First-principles data

Formula & Space group & Functional & Width of hyperbolic range [eV] & Mean interband ε2 from 800 to 2500 nm \\
\hline
tetragonal ZnNb₄Ta₃ & P4/mmm, #123 & r2SCAN & 0.00 & 48 \\
monoclinic ZnPt₃B & C2/m, #12 & r2SCAN & 0.00 & 27 \\
MoRhPd2 & R3m & r2SCAN & 0.00 & 65 \\
monoclinic Ga₂AgCa₂ & C2/m, #12 & r2SCAN & 0.00 & 32 \\